{"formula": "Ga4 Ge2 K1 Pt1", "sg": "Pmm2, no. 25", "xc": "r2SCAN+rVV10", "cell volume V [Å³]": 156.4, "number of atoms in the cell": 8, "volume per atom [Å³]": 19.55}
{"formula": "Ca1 O4 Sr3", "sg": "Pm-3m, no. 221", "xc": "PET-OMat-S (machine-learned potential)", "unit cell volume (8 atoms) [Å³]": 134.6, "volume per atom [Å³]": 16.83}
{"formula": "As2 Bi2 Cd1 Hg1", "sg": "Pm, no. 6", "xc": "optB86b-vdW", "unit cell volume (6 atoms) [Å³]": 163.0}
{"formula": "Ca1 F1 O3 V1", "sg": "Pcca, no. 54", "xc": "DFT-r2SCAN", "volume of the unit cell (24 atoms) [Å³]": 296.4}
{"formula": "Al1 As1 Ga1 N1", "sg": "P3m1, no. 156", "xc": "DFT (LDA)", "unit cell volume (Z = 1) [Å³]": 63.01}
{"formula": "Cd1 Sb2 Si1", "sg": "I-42d, no. 122", "xc": "DFT-HSE06", "unit-cell volume (16 atoms) [Å³]": 483.8}
{"formula": "La2Te2S", "sg": "Ibam", "xc": "DFT-PBE", "unit cell volume (Z = 4) [Å³]": 675.6}
{"formula": "I1 Tl1", "sg": "I41/a, no. 88", "xc": "r2SCAN+rVV10", "cell volume (Z = 16) [Å³]": 1210}
{"formula": "Ni1 Pt1 Si2", "sg": "Pmn21, no. 31", "xc": "MACE-MPA-0 (machine-learned potential)", "volume of the conventional unit cell [Å³]": 110.4, "number of atoms in the cell": 8}
{"formula": "Hf3 P2 S3", "sg": "P3m1, no. 156", "xc": "r2SCAN+rVV10", "unit cell volume (32 atoms) [Å³]": 658.6}
{"formula": "Cd1 Se6 Zn5", "sg": "P3m1, no. 156", "xc": "DFT-PBEsol", "conventional cell volume [Å³]": 279.9, "number of formula units Z": 1}
{"formula": "Os1 Zr1", "sg": "Pm-3m, no. 221", "xc": "DFT-r2SCAN", "unit cell volume [Å³]": 35.06, "number of formula units Z": 1}
{"formula": "K1 O6 Ta1 Ti2", "sg": "P4mm, no. 99", "xc": "DFT-PBE", "remark": "not the ground state", "cell volume V (Z = 1) [Å³]": 143.2}
{"formula": "Br1 Co1 Cs3 O3", "sg": "P-1, no. 2", "xc": "r2SCAN+U", "cell volume V [Å³]": 427.4, "number of atoms in the cell": 16}
{"formula": "Fr1 Mn1 Se3 Y1", "sg": "Cmcm, no. 63", "xc": "r2SCAN+rVV10", "unit-cell volume [Å³]": 741.8, "number of formula units Z": 4}
{"formula": "C1 Hf1 N2 Ta3", "sg": "Imm2, no. 44", "xc": "PET-OMAD-S (machine-learned potential)", "unit cell volume (Z = 2) [Å³]": 169.1}
{"formula": "zinc blende BeS", "sg": "F-43m, no. 216", "xc": "r2SCAN+rVV10", "unit cell volume (Z = 4) [Å³]": 115.0}
{"formula": "Be1 Cd1 P4 Si2", "sg": "I-4, no. 82", "xc": "PET-OMat-S+D3(BJ) (machine-learned potential)", "unit cell volume (Z = 2) [Å³]": 295.6}
{"formula": "Ru1 Si1", "sg": "F-43m, no. 216", "xc": "DFT-PBE", "conventional cell volume (8 atoms) [Å³]": 150.2}
{"formula": "Hf1 Nb2 O9 Pb3", "sg": "P4/mmm, no. 123", "xc": "SevenNet-l3i5 (machine-learned potential)", "unit cell volume (15 atoms) [Å³]": 211.5}
{"formula": "Mg1 Na3 Ni4 O8", "sg": "C2/m, no. 12", "xc": "DFT-r2SCAN", "cell volume V [Å³]": 304.6, "number of formula units Z": 2, "volume per atom [Å³]": 9.520}
{"formula": "Ca2 Fe2 N3", "sg": "C2/m, no. 12", "xc": "DFT-PBEsol", "unit cell volume [Å³]": 168.3, "number of atoms in the cell": 14}
{"formula": "Ag1 Sb1 Sr1", "sg": "P-6m2, no. 187", "xc": "DFT-PBEsol", "unit cell volume [Å³]": 84.47, "number of formula units Z": 1, "volume per atom [Å³]": 28.16}
{"formula": "At2 Pb1", "sg": "Cmc21, no. 36", "xc": "r2SCAN+rVV10", "unit cell volume [Å³]": 534.7, "number of formula units Z": 4, "volume per atom [Å³]": 44.56}
{"formula": "S3 Sr1 Te1", "sg": "Pna21, no. 33", "xc": "r2SCAN+rVV10", "cell volume [Å³]": 533.6, "number of formula units Z": 4, "volume per atom [Å³]": 26.68}
{"formula": "Ca7 Cd4 Sb4 Te5", "sg": "R-3m, no. 166", "xc": "r2SCAN+rVV10", "unit-cell volume (hexagonal axes, 60 atoms) [Å³]": 1821}
{"formula": "Ge1 Ti1 V1", "sg": "P4/nmm, no. 129", "xc": "DFT-r2SCAN", "cell volume V (6 atoms) [Å³]": 89.76}
{"formula": "δ-AuSn", "sg": "P63/mmc", "xc": "revTPSS", "cell volume (4 atoms) [Å³]": 89.81}
{"formula": "As1 Ca4 Sn1", "sg": "P4/mmm, no. 123", "xc": "optB88-vdW", "volume of the unit cell (6 atoms) [Å³]": 188.9}
{"formula": "Ag1 Ba2 F2 Li1 Te2", "sg": "P-4m2, no. 115", "xc": "DFT-PBEsol", "cell volume V (8 atoms) [Å³]": 190.5, "volume per atom [Å³]": 23.82}
{"formula": "ScRu2Si", "sg": "Fm-3m", "xc": "DFT-r2SCAN", "unit cell volume [Å³]": 225.0, "number of formula units Z": 4, "volume per atom [Å³]": 14.06}
{"formula": "N1 Nb1 O5", "sg": "P21/m, no. 11", "xc": "r2SCAN+rVV10", "cell volume V (14 atoms) [Å³]": 184.1}